r²SCAN+rVV10 run on C10H14Cl2N2O2Pd (P-1) finished: O quadrupolar coupling magnitude = 11.3 MHz, frequency of the uppermost O NQR line = 3.30 MHz, V_zz(Cl) = 20.0 ×10²¹ V/m², Cl quadrupolar asymmetry parameter η_Q = 0.12, Cl quadrupolar coupling magnitude = 39.5 MHz, frequency of the uppermost Cl NQR line = 19.8 MHz
r²SCAN+rVV10 with HSE06 band edges run on C7H6Cl2N4 (P21/c), Se on Cl's site, site 4e at 0.39 0.1 0.78, in equilibrium with the phases into which the crystal would decompose finished: defect formation energy at mid-gap = 3.00 eV
r2SCAN meta-GGA run on Mg2AlTaN4 (Pmn21), at 300 K finished: lattice contribution to the thermal conductivity along a within one grain of size 100 nm = 16 W/mK, b-axis κ_ph within one 100 nm crystallite = 11 W/mK, intragrain lattice thermal conductivity along c for a grain size of 100 nm = 17 W/mK
LAK run on Mg3Hg2SeTe4 (Cm) finished: calculated VBM–CBM gap = 0.81 eV
r²SCAN+rVV10 run on Yb2(C3H2O6)3·6H2O (R32) finished: elastic shear modulus = 19.7 GPa, tensile modulus = 51.4 GPa, Poisson coefficient = 0.30, density = 2.70 g/cm3, B = 41.8 GPa, universal elastic anisotropy index = 1.9
r2SCAN meta-GGA run on SrFe2OS2 (Pmmn) finished: elastic shear modulus = 32.0 GPa, tensile modulus = 81.5 GPa, Poisson coefficient = 0.28, density = 4.13 g/cm3, B = 60.2 GPa, universal elastic anisotropy index = 0.10
r²SCAN+U run on Nb4VO5 (P4mm) finished: density = 6.81 g/cm3, energy above the lowest-energy combination of other phases = 64 meV/atom, electronic DOS g(E_F) = 0.32 per eV per atom
r²SCAN+rVV10 run on BiCd4O(BO3)3 (Cm), (010) surface, atoms: as cut (remark: a learned potential puts a cut that couldn't be used 0.59 J/m² lower) finished: VBM depth below vacuum (semi-local functional) = 7.64 eV, surface electron affinity at the semilocal level = 4.93 eV